| Formula | Space group | Theory | Result |
|---|---|---|---|
| MgZnO2 | P4/mmm | DFT (PBEsol) | cell volume V 38.24 Å³; number of atoms in the cell 4 |
| Pd5AuGe | P4/mmm | DFT (r2SCAN) | cell volume V 111.2 Å³; number of atoms in the cell 7 |
| CdHgZnSe<sub>3</sub> | Cc | MACE-MPA-0 (machine-learned potential) | cell volume V (Z = 4) 674.6 Å³ |
| La<sub>2</sub>Sc<sub>4</sub>Bi<sub>2</sub>S | Cm | r2SCAN+D3(BJ) | cell volume V (Z = 2) 478.1 Å³ |
| La<sub>2</sub>CuZrO<sub>6</sub> | P2<sub>1</sub>/m | DFT (r2SCAN) | cell volume V 531.2 Å³; number of atoms in the cell 40 |
| Pd3Ni2 | C2/c | DFT (PBEsol) | cell volume V (20 atoms) 261.2 Å³ |
| V<sub>13</sub>Mo<sub>2</sub> | P-1 | DFT (r2SCAN) | cell volume V (15 atoms) 205.7 Å³ |
| CaAgSF | Pccm | DFT (r2SCAN) | cell volume V (16 atoms) 276.3 Å³; volume per atom 17.27 Å³ |